[MACE-MPA-0 (machine-learned potential)] Lu₂In₂GaN₅ in R3̄m, No. 166: cell volume V (hexagonal axes, 30 atoms) = 369.7 Å³
[r2SCAN+D3(BJ)] La₅Ag₃ in P4/mmm, No. 123: cell volume V (8 atoms) = 230.8 Å³
[DFT-r2SCAN] Li₂NiSi in P4₂/mmc, No. 131: volume of the conventional unit cell (Z = 2) = 91.04 Å³
[RPBE] rhombohedral perovskite KNbO₃: cell volume (hexagonal axes, 15 atoms) = 207.8 Å³, volume per atom = 13.85 Å³
[DFT-r2SCAN] SrSnIrO6 in P-31c: cell volume V = 261.0 Å³, number of atoms in the cell = 18
[DFT-r2SCAN] Li₃NdAs₂ in P3̄m1, No. 164: volume of the conventional unit cell (6 atoms) = 111.3 Å³
[DFT-PBEsol] popovite (Cu₅As₂O₁₀): volume of the conventional unit cell (Z = 1) = 195.0 Å³, volume per atom = 11.47 Å³
[DFT-PBEsol] Zr₂Ni₄ZnAl in P3̄m1, No. 164: cell volume (8 atoms) = 113.1 Å³
[r2SCAN+D3(BJ)] TiMo3S6Te2 in P3m1: volume of the unit cell (Z = 1) = 237.1 Å³
[DFT-r2SCAN] CoAl₂SeO₈ in Cmmm, No. 65: cell volume V (Z = 2) = 213.7 Å³
[MACE-MPA-0 (machine-learned potential)] TaNbInB in P3̄m1, No. 164: volume of the unit cell (8 atoms) = 132.3 Å³, volume per atom = 16.53 Å³
[DFT-r2SCAN] Mn2Pt6Ni in Fmmm (remark: not the ground state): volume of the unit cell = 523.4 Å³, number of atoms in the cell = 36